We ran r2SCAN+D3(BJ) on Th2SiGeO8 in I-4m2 and found that its unit cell volume (24 atoms) is 332.5 Å³.
We ran DFT (PBE) on Ni and found that its unit cell volume is 43.54 Å³, its number of atoms in the cell is 4 and its volume per atom is 10.89 Å³.
We ran DFT (PBEsol) on Sn3Ge3N8 in R3 and found that its unit cell volume (hexagonal axes) is 547.8 Å³ and its number of atoms in the cell is 42.
When hexagonal NiPPd in P-62m, hexagonal is calculated with DFT (r2SCAN), the unit cell volume (9 atoms) is 112.2 Å³.
We ran HSE12s on ZrPtGeSi in Pmn21 and found that its unit cell volume is 133.8 Å³ and its number of formula units Z is 2.
When monoclinic AlInN4ScY in P2/m, monoclinic is calculated with WC, the unit cell volume (8 atoms) is 93.47 Å³ and the volume per atom is 11.68 Å³.
When tetragonal Al4CoNi in I422, tetragonal is calculated with DFT (r2SCAN), the unit cell volume (12 atoms) is 164.3 Å³.
When B1 NY is calculated with r2SCAN+rVV10, the unit cell volume is 116.7 Å³ and the number of atoms in the cell is 8.
When orthorhombic Al3AsGa3P5 in Pmm2, orthorhombic is calculated with GFN1-xTB (tight binding), the unit cell volume (Z = 1) is 264.3 Å³.
When tetragonal Ag2Cl4CuLi in I-42m, tetragonal is calculated with hybrid DFT (HSE06), the unit cell volume (16 atoms) is 379.9 Å³.
When WOI4 in I4/m is calculated with r2SCAN+D4, the unit cell volume (12 atoms) is 378.5 Å³.
We ran PET-OMat-S (machine-learned potential) on orthorhombic Al4GaMn2Ni in Pmmm, orthorhombic and found that its unit cell volume is 109.5 Å³ and its number of formula units Z is 1.
We ran DFT (r2SCAN) on tetragonal LiMoO4Rb in I-4, tetragonal and found that its unit cell volume (14 atoms) is 258.9 Å³ and its volume per atom is 18.49 Å³.
When InGaSb2 in P4/mmm is calculated with DFT (PBEsol), the unit cell volume is 101.9 Å³ and the number of atoms in the cell is 4.
When orthorhombic AuK3O2 in Ibam, orthorhombic is calculated with r2SCAN+rVV10, the unit cell volume (24 atoms) is 477.1 Å³.
We ran DFT (PBEsol) on orthorhombic BaCa3Se4 in Cmmm, orthorhombic and found that its unit cell volume is 445.5 Å³ and its number of formula units Z is 2.